Computed values

formula; symmetry; functional; result
Ru2PtAg; P3m1, no. 156; PBEsol; "unit cell volume 174.1 Å³; number of formula units Z 3"
K3NpO4(O2); P21/c, no. 14; r2SCAN; unit cell volume (Z = 4) 727.2 Å³
PbGeAs2; I-42d, no. 122; r2SCAN; unit-cell volume (Z = 4) 424.7 Å³
TiMnSi2; Pmn21, no. 31; PBEsol; "unit cell volume 102.7 Å³; number of atoms in the cell 8"
fluorite CaF2; -; PBEsol; unit cell volume (12 atoms) 159.8 Å³
Ti3AlN4; R-3m; LDA; "unit cell volume (hexagonal axes) 212.7 Å³; number of atoms in the cell 24"
Y2ScCu; P4mm, no. 99; r2SCAN; "volume of the unit cell (Z = 1) 100.5 Å³; volume per atom 25.12 Å³"
AgAlGeS4; I-4, no. 82; r2SCAN; "unit-cell volume 318.1 Å³; number of atoms in the cell 14; volume per atom 22.72 Å³"
Ag2InGaTe4; I-42m, no. 121; PBEsol; "unit-cell volume 502.4 Å³; number of atoms in the cell 16"
HfTiGe; Ima2; HSE06; unit cell volume (Z = 4) 212.8 Å³
PtCd4; P4/nbm, no. 125; MACE-MPA-0 (machine-learned potential); "unit cell volume 225.8 Å³; number of formula units Z 2"
HfSeH2; R-3m, no. 166; HSE06+D3; unit cell volume (hexagonal axes, Z = 6) 303.1 Å³